formula & symmetry & theory & result \\
\hline
cubic TaAu3 & Fm-3m & r²SCAN & unit cell volume 276.5 Å³; number of atoms in the cell 16 \\
HfTiZr6Pd4 & I4mm & PET-OMAD-S (machine-learned potential) & unit cell volume 453.7 Å³; number of formula units Z 2 \\